Calculated properties

1. O12P4V [C2/m, monoclinic]: r2SCAN+U spontaneous magnetization 0.043 T
2. CrRb4Se4 [P42/nmc, tetragonal]: r2SCAN+rVV10 spontaneous magnetization 0.073 T
3. MnAu2Br6 [C2/c]: r2SCAN+U+rVV10 spontaneous magnetization 0.19 T, spin polarization at E_F -12 %
4. B8NiRh18Zn10 [P4/mbm, tetragonal]: r²SCAN spontaneous magnetization 0.047 T, spin polarization at E_F -5 %
5. B2Co5GaV2 [P4/mbm, tetragonal]: r²SCAN spontaneous magnetization 0.49 T, spin polarization at E_F 80 %
6. AuBa6N [P-31m, trigonal]: r2SCAN+rVV10 spontaneous magnetization 0.046 T, spin polarization at E_F 26 %
7. TlAg2UCl8 [P-1]: r2SCAN+U spontaneous magnetization 0.031 T
8. Co3F8·2H2O [P-1, triclinic]: r2SCAN+U spontaneous magnetization 0.20 T
9. Co5CrMn6 [Cmmm, orthorhombic]: r²SCAN spontaneous magnetization 1.75 T, spin polarization at E_F 78 %
10. Cl10PU [P-1, triclinic]: r2SCAN+rVV10 spontaneous magnetization 0.035 T
11. AlCoCrIr [F-43m, cubic]: r²SCAN spontaneous magnetization 0.69 T, spin polarization at E_F 97 %
12. C16H28CuN2O10S4 [P-1, triclinic]: r2SCAN+rVV10 spontaneous magnetization 0.021 T